| formula | symmetry | system | method | remark | result |
|---|---|---|---|---|---|
| GaN | - | vacancy–Mg defect pair (v_{Ga}–Mg_{Ga}) | r²SCAN | Mg_Ga–v_Ga(-4) may not be converged; Mg_Ga–v_Ga can rearrange into a lower defect | binding energy (positive if they attract) (Mg_Ga(-1) + v_Ga(-3) → Mg_Ga–v_Ga(-4)) -1.42 eV |
| 4H-SiC | - | N–Cl defect pair (N_{i}–Cl_{C}) | HSE | N_i can rearrange into a lower defect | binding energy (positive if they attract) (Cl_C(+1) + N_i(-1) → Cl_C–N_i(0)) 2.71 eV; binding energy (positive if they attract) (Cl_C(0) + N_i(-1) → Cl_C–N_i(-1)) 2.26 eV |
| rutile GeO2 | - | Sb–Al defect pair (Sb_{Ge}–Al_{Ge}) | r²SCAN | - | binding energy (positive if they attract) (Al_Ge(-1) + Sb_Ge(+1) → Al_Ge–Sb_Ge(0)) 0.47 eV |
| α-CaF2 | - | Na–La defect pair (Na_{Ca}–La_{Ca}) | HSE | - | binding energy (positive if they attract) (La_Ca(+1) + Na_Ca(0) → La_Ca–Na_Ca(+1)) 0.21 eV; binding energy (positive if they attract) (La_Ca(+1) + Na_Ca(-1) → La_Ca–Na_Ca(0)) 0.59 eV; binding energy (positive if they attract) (La_Ca(0) + Na_Ca(-1) → La_Ca–Na_Ca(-1)) 0.10 eV |
| cubic In2O3 | - | Zn–Hf defect pair (Zn_{In}–Hf_{In}) | r²SCAN | - | binding energy (positive if they attract) (Hf_In(+1) + Zn_In(0) → Hf_In–Zn_In(+1)) 0.14 eV; binding energy (positive if they attract) (Hf_In(+1) + Zn_In(-1) → Hf_In–Zn_In(0)) 0.47 eV |
| 2H-MoS2 | - | H–vacancy defect pair (H_{i}–v_{S}) | HSE | - | binding energy (positive if they attract) (v_S(0) + H_i(+1) → v_S–H_i(+1)) 1.23 eV; binding energy (positive if they attract) (v_S(-1) + H_i(+1) → v_S–H_i(0)) 1.88 eV; binding energy (positive if they attract) (v_S(-1) + H_i(0) → v_S–H_i(-1)) 2.15 eV |
| o-HfO2 | Pca21 | Si–N defect pair (Si_{Hf}–N_{O}) | r²SCAN | - | binding energy (positive if they attract) (N_O(+3) + Si_Hf(0) → N_O–Si_Hf(+3)) 2.26 eV; binding energy (positive if they attract) (N_O(+1) + Si_Hf(0) → N_O–Si_Hf(+1)) 1.28 eV; binding energy (positive if they attract) (N_O(-1) + Si_Hf(0) → N_O–Si_Hf(-1)) 0.36 eV |
| cubic Sc2O3 | - | Si–F defect pair (Si_{Sc}–F_{O}) | HSE | - | binding energy (positive if they attract) (Fermi level at the host's own trapped hole's level) 0.20 eV; binding energy (positive if they attract) (Fermi level at mid-gap) 0.20 eV; binding energy (positive if they attract) (Fermi level at the conduction band's bottom) 1.06 eV; binding energy (positive if they attract) (between neutral defects) 1.45 eV |
| 2H-WS2 | P63/mmc | C on S's site next to interstitial H | r²SCAN | - | binding energy (positive if they attract) (C_S(-1) + H_i(0) → C_S–H_i(-1)) 3.85 eV |
| InP | - | vacancy–Se defect pair (v_{P}–Se_{P}) | HSE | - | binding energy (positive if they attract) (Se_P(+1) + v_P(+1) → Se_P–v_P(+2)) -0.08 eV |
| monoclinic Ga2O3 | - | S–Ge defect pair (S_{O}–Ge_{Ga}) | HSE | - | binding energy (positive if they attract) (Ge_Ga(+1) + S_O(+2) → Ge_Ga–S_O(+3)) -0.98 eV; binding energy (positive if they attract) (Ge_Ga(+1) + S_O(0) → Ge_Ga–S_O(+1)) -0.15 eV |
| monoclinic ZrO2 | P21/c | H–Cl defect pair (H_{i}–Cl_{O}) | r²SCAN | - | binding energy (positive if they attract) (Cl_O(+1) + H_i(+1) → Cl_O–H_i(+2)) 0.07 eV; binding energy (positive if they attract) (Cl_O(+1) + H_i(-1) → Cl_O–H_i(0)) 0.44 eV; binding energy (positive if they attract) (Cl_O(0) + H_i(-1) → Cl_O–H_i(-1)) 0.38 eV |
| sinoite (Si2N2O) | - | F–Al defect pair (F_{O}–Al_{Si}) | PBE0 | - | binding energy (positive if they attract) (Al_Si(-1) + F_O(+1) → Al_Si–F_O(0)) 1.57 eV; binding energy (positive if they attract) (Al_Si(-1) + F_O(-1) → Al_Si–F_O(-2)) -0.43 eV |
| monoclinic ZnGaInO4 | P2/m | F–Al defect pair (F_{i}–Al_{Ga}), compositionally ordered alloy | PBE0 | Al_Ga–F_i can rearrange into a lower defect; F_i can rearrange into a lower defect | binding energy (positive if they attract) (Al_Ga(0) + F_i(+2) → Al_Ga–F_i(+2)) 0.23 eV; binding energy (positive if they attract) (Al_Ga(0) + F_i(0) → Al_Ga–F_i(0)) 0.22 eV; binding energy (positive if they attract) (Al_Ga(0) + F_i(-1) → Al_Ga–F_i(-1)) 0.15 eV |
| HfZrO4 | Pc | Al on Zr's site next to Mg on Hf's site, an ordered alloy | PBE0 | the host may rearrange around Al_Zr–Mg_Hf(0); Al_Zr–Mg_Hf can rearrange into a lower defect; the host may rearrange around Mg_Hf(0) | binding energy (positive if they attract) (Al_Zr(0) + Mg_Hf(0) → Al_Zr–Mg_Hf(0)) 1.33 eV |
| alpha-Al2O3 | - | N–Cl defect pair (N_{O}–Cl_{O}) | r²SCAN | Cl_O–N_O(+4) may not be converged; the host may rearrange around Cl_O–N_O(+4) | binding energy (positive if they attract) (Cl_O(+1) + N_O(+3) → Cl_O–N_O(+4)) -0.48 eV |